{"formula": "Sr4YO4N", "sg": "I4/m", "xc": "r2SCAN meta-GGA", "net moment [μB/formula unit]": 0.00}
{"formula": "TiCoS2", "sg": "P-31m", "xc": "r2SCAN+rVV10", "remark": "another spin order may be lower", "net moment [μB/formula unit]": 3.0}
{"formula": "Ta3NbV4O20", "sg": "Pm", "xc": "r2SCAN+rVV10", "net moment [μB/formula unit]": 0.00}
{"formula": "Fe3Ga2Al6", "sg": "P-1", "xc": "r2SCAN meta-GGA", "net moment [μB/formula unit]": 0.00}
{"formula": "V2SF4", "sg": "P4/nmm", "xc": "r2SCAN+U", "net moment [μB/formula unit]": 0.00}
{"formula": "LiNbO3-type MgSnO3", "xc": "HSE06 hybrid DFT", "net moment [μB/formula unit]": 0.00}
{"formula": "CuCo6Ni5", "sg": "P3m1", "xc": "DFT (PBE)", "remark": "another spin order may be lower", "net moment [μB/formula unit]": 12.75}
{"formula": "TiP-type MoC", "xc": "r2SCAN meta-GGA", "net moment [μB/formula unit]": 0.00}